## rocksalt thallium iodide
G0W0 with spin-orbit coupling results
calculated E_g: 2.86 eV
experiment: TlI (Cmcm): band gap 2.8 eV

## RbLiPb2Te3 (P-6m2)
HSE06 results
calculated E_g: 1.65 eV

## RuSiS (Pmn2_1)
HSE06 results
calculated E_g: 1.29 eV

## ZB indium phosphide, +1.2% uniaxial deformation along [111]
HSE03 results
calculated E_g: 1.21 eV
experiment: InP (F-43m): band gap 1.3 eV (p-type)

## CaMg2As2 (P-3m1)
PBE+D4 results
calculated E_g: 1.20 eV

## SnHf2O6 (C222)
HSE06@PBE results
calculated E_g: 5.40 eV

## K2Ca2Fe4O9 (P4/mmm)
r²SCAN results
calculated E_g: 1.20 eV

## CdHfCl6 (P-31c)
HSE06+D3 results
calculated E_g: 5.06 eV

## ordered Ge0.5Sn0.5PbC (P3m1)
PW91 results
calculated E_g: 0.00 eV

## ScAlCO (R-3m)
HSE06 results
calculated E_g: 1.20 eV

## AgMn3Se4 (I-42m)
r²SCAN+rVV10 results
calculated E_g: 0.00 eV

## Ba2AuSbO3 (I4mm)
r²SCAN+rVV10 results
calculated E_g: 0.09 eV